Computed values

With r2SCAN, we obtain for tetragonal Ca2AgSn5 in I-42m an optical absorption per unit volume of a small spherical particle in water between 400 and 700 nm of 12 μm²/μm³ and an optical absorption per unit volume of a small spherical particle in water between 700 and 1350 nm of 2.7 μm²/μm³.
With r2SCAN, we obtain for tetragonal Mg4IrZn in I4/mcm an optical absorption per unit volume of a small spherical particle in water between 400 and 700 nm of 23 μm²/μm³ and an optical absorption per unit volume of a small spherical particle in water between 700 and 1350 nm of 4.5 μm²/μm³.
Calculations on tetragonal Y3MgZn2 in P4/mmm with r2SCAN yield an optical absorption per unit volume of a small spherical particle in water between 400 and 700 nm of 19 μm²/μm³ and an optical absorption per unit volume of a small spherical particle in water between 700 and 1350 nm of 5.9 μm²/μm³.
With r2SCAN, we obtain for YMnGe3 in P63/mmc an optical absorption per unit volume of a small spherical particle in water between 400 and 700 nm of 11 μm²/μm³ and an optical absorption per unit volume of a small spherical particle in water between 700 and 1350 nm of 5.1 μm²/μm³.
Calculations on hexagonal PaHg in P-6m2 with r2SCAN yield an optical absorption per unit volume of a small spherical particle in water between 400 and 700 nm of 13 μm²/μm³ and an optical absorption per unit volume of a small spherical particle in water between 700 and 1350 nm of 3.3 μm²/μm³.
Calculations on hexagonal YPd3Ga2 in P6/mmm with r2SCAN yield an optical absorption per unit volume of a small spherical particle in water between 400 and 700 nm of 23 μm²/μm³ and an optical absorption per unit volume of a small spherical particle in water between 700 and 1350 nm of 5.5 μm²/μm³.
With r2SCAN, we obtain for LaIrGa5 in P4/mmm an optical absorption per unit volume of a small spherical particle in water between 400 and 700 nm of 16 μm²/μm³ and an optical absorption per unit volume of a small spherical particle in water between 700 and 1350 nm of 5.1 μm²/μm³.
With r2SCAN, we obtain for orthorhombic Ca3Au2In9 in Immm an optical absorption per unit volume of a small spherical particle in water between 400 and 700 nm of 12 μm²/μm³ and an optical absorption per unit volume of a small spherical particle in water between 700 and 1350 nm of 3.6 μm²/μm³.
Calculations on trigonal Zr3Te2S4 in P3m1 with r2SCAN+rVV10 yield an optical absorption per unit volume of a small spherical particle in water between 400 and 700 nm of 14 μm²/μm³ and an optical absorption per unit volume of a small spherical particle in water between 700 and 1350 nm of 3.3 μm²/μm³.
With r2SCAN, we obtain for monoclinic Ba2Mg2Pd in C2/c an optical absorption per unit volume of a small spherical particle in water between 400 and 700 nm of 29 μm²/μm³ and an optical absorption per unit volume of a small spherical particle in water between 700 and 1350 nm of 7.0 μm²/μm³.
Calculations on monoclinic Au2ZnSn2 in P2_1/m with r2SCAN yield an optical absorption per unit volume of a small spherical particle in water between 400 and 700 nm of 10 μm²/μm³ and an optical absorption per unit volume of a small spherical particle in water between 700 and 1350 nm of 1.9 μm²/μm³.
With r2SCAN, we obtain for monoclinic ZrTaNb4 in C2/m an optical absorption per unit volume of a small spherical particle in water between 400 and 700 nm of 15 μm²/μm³ and an optical absorption per unit volume of a small spherical particle in water between 700 and 1350 nm of 3.8 μm²/μm³.
With r2SCAN, we obtain for CoP3 skutterudite an optical absorption per unit volume of a small spherical particle in water between 400 and 700 nm of 3.1 μm²/μm³ and an optical absorption per unit volume of a small spherical particle in water between 700 and 1350 nm of 0.22 μm²/μm³.
Calculations on tetragonal La2GaBi4 in P-4m2 with r2SCAN+rVV10 yield an optical absorption per unit volume of a small spherical particle in water between 400 and 700 nm of 13 μm²/μm³ and an optical absorption per unit volume of a small spherical particle in water between 700 and 1350 nm of 5.0 μm²/μm³.
Calculations on rhombohedral La2AgZn16 in R3m with r2SCAN yield an optical absorption per unit volume of a small spherical particle in water between 400 and 700 nm of 12 μm²/μm³ and an optical absorption per unit volume of a small spherical particle in water between 700 and 1350 nm of 3.8 μm²/μm³.
With r2SCAN, we obtain for Ti5Zn2Ga in I4/mmm an optical absorption per unit volume of a small spherical particle in water between 400 and 700 nm of 16 μm²/μm³ and an optical absorption per unit volume of a small spherical particle in water between 700 and 1350 nm of 5.0 μm²/μm³.
Calculations on tetragonal LaPtGe3 in I4mm with r2SCAN yield an optical absorption per unit volume of a small spherical particle in water between 400 and 700 nm of 11 μm²/μm³ and an optical absorption per unit volume of a small spherical particle in water between 700 and 1350 nm of 4.1 μm²/μm³.
With r2SCAN, we obtain for Y2Cu3Au in Imm2 an optical absorption per unit volume of a small spherical particle in water between 400 and 700 nm of 28 μm²/μm³ and an optical absorption per unit volume of a small spherical particle in water between 700 and 1350 nm of 4.9 μm²/μm³.
Calculations on tetragonal DyFe2B2 in I4/mmm with r2SCAN yield an optical absorption per unit volume of a small spherical particle in water between 400 and 700 nm of 14 μm²/μm³ and an optical absorption per unit volume of a small spherical particle in water between 700 and 1350 nm of 5.8 μm²/μm³.
Calculations on orthorhombic Pd4PtIn in Cmmm with r2SCAN yield an optical absorption per unit volume of a small spherical particle in water between 400 and 700 nm of 18 μm²/μm³ and an optical absorption per unit volume of a small spherical particle in water between 700 and 1350 nm of 3.6 μm²/μm³.
Calculations on tetragonal CoPd5As in P4/mmm with r2SCAN yield an optical absorption per unit volume of a small spherical particle in water between 400 and 700 nm of 14 μm²/μm³ and an optical absorption per unit volume of a small spherical particle in water between 700 and 1350 nm of 4.0 μm²/μm³.
Calculations on tetragonal LaIr2SnSb in P4/nmm with r2SCAN yield an optical absorption per unit volume of a small spherical particle in water between 400 and 700 nm of 16 μm²/μm³ and an optical absorption per unit volume of a small spherical particle in water between 700 and 1350 nm of 7.4 μm²/μm³.
Calculations on trigonal IrCu6Zn10 in P-31m with r2SCAN yield an optical absorption per unit volume of a small spherical particle in water between 400 and 700 nm of 16 μm²/μm³ and an optical absorption per unit volume of a small spherical particle in water between 700 and 1350 nm of 3.2 μm²/μm³.
Calculations on tetragonal Ti2WZn in P4/mmm with r2SCAN yield an optical absorption per unit volume of a small spherical particle in water between 400 and 700 nm of 12 μm²/μm³ and an optical absorption per unit volume of a small spherical particle in water between 700 and 1350 nm of 5.5 μm²/μm³.
Calculations on CaLaPt2As2 in P-3m1 with r2SCAN yield an optical absorption per unit volume of a small spherical particle in water between 400 and 700 nm of 18 μm²/μm³ and an optical absorption per unit volume of a small spherical particle in water between 700 and 1350 nm of 6.8 μm²/μm³.
With r2SCAN, we obtain for cubic Sr2MgSbO6 in Fm-3m an optical absorption per unit volume of a small spherical particle in water between 400 and 700 nm of 1.1 μm²/μm³ and an optical absorption per unit volume of a small spherical particle in water between 700 and 1350 nm of 19 μm²/μm³.
With r2SCAN, we obtain for eta-AuSn4 in Ccce an optical absorption per unit volume of a small spherical particle in water between 400 and 700 nm of 7.3 μm²/μm³ and an optical absorption per unit volume of a small spherical particle in water between 700 and 1350 nm of 2.3 μm²/μm³.
Calculations on tetragonal Ta3Sb in P4/mmm with r2SCAN yield an optical absorption per unit volume of a small spherical particle in water between 400 and 700 nm of 11 μm²/μm³ and an optical absorption per unit volume of a small spherical particle in water between 700 and 1350 nm of 4.2 μm²/μm³.
With r2SCAN, we obtain for tetragonal Cu2AlGeS4 in I-42m an optical absorption per unit volume of a small spherical particle in water between 400 and 700 nm of 7.8 μm²/μm³ and an optical absorption per unit volume of a small spherical particle in water between 700 and 1350 nm of 5.4 μm²/μm³.
With r2SCAN, we obtain for orthorhombic La3Cu2In9 in Immm an optical absorption per unit volume of a small spherical particle in water between 400 and 700 nm of 14 μm²/μm³ and an optical absorption per unit volume of a small spherical particle in water between 700 and 1350 nm of 4.1 μm²/μm³.
With r2SCAN, we obtain for CaGa2Al4 in Cmmm an optical absorption per unit volume of a small spherical particle in water between 400 and 700 nm of 8.3 μm²/μm³ and an optical absorption per unit volume of a small spherical particle in water between 700 and 1350 nm of 3.5 μm²/μm³.
With r2SCAN, we obtain for hexagonal BaRh3Zn2 in P6/mmm an optical absorption per unit volume of a small spherical particle in water between 400 and 700 nm of 23 μm²/μm³ and an optical absorption per unit volume of a small spherical particle in water between 700 and 1350 nm of 4.4 μm²/μm³.